| Formula | Space group | System | Theory | Remark | Result |
|---|---|---|---|---|---|
| YZn2Al2 | I4/mmm, no. 139 | - | WC | - | lowest optical phonon at the zone centre (negative if imaginary) 101.8 cm⁻¹ |
| FeVO4·H2O | P-1, no. 2 | - | r2SCAN+U and HSE06 | - | static dielectric constant 12 |
| HfO2 (hafnium oxide) | Pca21, no. 29 | Ta_{Hf} defect | PBE0 | - | metastable transition level above valence band (-1/-2) 5.80 eV |
| Nb3Se2 | I4/mmm, no. 139 | - | r2SCAN+rVV10 | - | calculated band gap 0.0 eV |
| PbS3 | P21/m, no. 11 | mobile electrons | r2SCAN with spin–orbit coupling | The undoped crystal's own electrons and holes change the coefficient by 10 μV/K or more up to 10¹⁸ per cm³ at 600 K and up to 10¹⁹ at 900 K, and the second set's often at heavier doping and lower temperature too. Those values hang on the gap, and on giving electrons and holes the same relaxation time. r2SCAN usually makes a gap too narrow. HSE06 gives these bands a gap of 0.60 eV | Seebeck coefficient at 300 K (doping 1e+18 per cm³) -396 μV/K; Seebeck coefficient at 300 K (doping 1e+19 per cm³) -210 μV/K; Seebeck coefficient at 300 K (doping 1e+20 per cm³) -83 μV/K; Seebeck coefficient at 300 K (doping 1e+21 per cm³) -20 μV/K |
| amorphous Nb59Ti18Ba13Si10 oxide | - | - | r2SCAN+rVV10 | a learned potential made the glass | density 4.31 g/cm³ |
| W3Nb | Cmcm | - | PET-OMAD-S (machine-learned potential) | - | lowest optical phonon at the zone centre (negative if imaginary) 137.4 cm⁻¹ |
| Pr3Au3Sb4 | I-43d, no. 220 | - | HSE | 4f levels left out | calculated band gap 0.9 eV |
| LaNiAl2 | Cmcm, no. 63 | - | r²SCAN | - | nearest neighbours (Ni–Al) 2.44 Å; nearest neighbours (La–Ni) 3.02 Å |
| Na4OBr2 | I4/mmm, no. 139 | - | r²SCAN | without LO-TO splitting | highest zone-center phonon frequency 413 cm⁻¹ |
| Ba2Cu(AsO4)2 | C2/m, no. 12 | - | r2SCAN+U | - | largest spin moment within a sphere 0.71 μB |
| amorphous Ge42Te30S28 | - | - | r2SCAN with HSE06's shift | a learned potential made the glass | refractive index at 1550 nm 3.649 |
| Ni5InP | P4/mmm, no. 123 | - | PET-OMat-S (machine-learned potential) | - | lowest optical phonon at the zone centre (negative if imaginary) 123.3 cm⁻¹ |
| MgPt6Al5 | C2/m, no. 12 | - | r²SCAN | - | interband ε2 (3 eV) 9.0; interband ε2 (5 eV) 6.3 |
| CoRh2F11 | Iba2, no. 45 | - | r2SCAN+U+rVV10 | - | nearest neighbours (Rh–F) 1.80 Å; nearest neighbours (Co–F) 2.07 Å |
| Ac3I2O10 | I4/mmm, no. 139 | - | r²SCAN | - | site moments (I) 0.04 μB |